Computed values

At the r2SCAN+U level, KAgPuBr5 (space group C2/c) shows a spontaneous magnetization of 0.20 T.
At the DFT (r2SCAN) level, SnGa₆Ag (space group P1̄) shows a bulk modulus B of 60 GPa.
According to optB88-vdW, AgRu₂ (space group R32) has an electronic DOS in a window of about ±0.2 eV centered on the Fermi energy of 1.537 states/eV per atom.
At the r2SCAN+rVV10 level, C₂H₁₀As₂N₂O₄ (space group C2/c) shows an elastic tensor component C44 of 8.5 GPa, an elastic tensor component C55 of 6.0 GPa, an elastic tensor component C66 of 9.2 GPa, an elastic tensor component C15 of 0.2 GPa, an elastic tensor component C25 of 1.9 GPa and an elastic tensor component C35 of 3.0 GPa.
According to DFT (r2SCAN), a (101̄7) slab of Ta₂Hf₂C₃ (space group R3̄m) has a work function φ of 4.04 eV.
According to DFT (r2SCAN), TaW2Mo (space group Imm2) has an unscreened Drude plasma frequency ħω_p of 6.73 eV, a minimum Drude plasma frequency over polarization directions of 6.45 eV, a lowest plasmon energy of 15.39 eV, a plasmonic FOM (−Re ε/Im ε) at 633 nm of 0.08, a solar-weighted absorptance of an optically thick sample of 36 % and a T_vis of a 10 nm film of 19 %.
At the DFT-PBEsol level, Hf₃Si₂ (space group P4/mbm) (biaxial ε_∥ = -3%, (110) plane) shows an electronic DOS in a window of about ±0.2 eV centered on the Fermi energy of 0.642 states/eV per atom, an E_strained − E_unstrained of 29.50 meV/atom and an average of the two in-plane principal stresses (tension taken as positive) of -9.559 GPa.
According to hybrid DFT (HSE06), a nearest-neighbor Sr(Hf)–W(Hf) pair in monoclinic hafnium oxide (remark: some electrons of W_Hf(-3) may be the host's own) has an E_b (positive if bound) for Fermi level at the conduction band minimum of -0.75 eV.